Crystal & Space group & Theory & Result \\
\hline
TaN & P-62m & DFT-PBEsol & volume of the unit cell 67.44 Å³; number of atoms in the cell 6; volume per atom 11.24 Å³ \\
Ba₆Sr₅CaMg₄ & C2/m, monoclinic & DFT (r2SCAN) & unit-cell volume 1585 Å³; number of formula units Z 2 \\
Cu₄As & I4/m, tetragonal & SOGGA & cell volume V (10 atoms) 121.7 Å³ \\
CsCl-type CsAu & Pm-3m & DFT (r2SCAN) & unit cell volume (2 atoms) 78.10 Å³ \\